First-principles data

SrMgAl3 (I-4m2) by r²SCAN -> heat of formation -0.23 eV atom⁻¹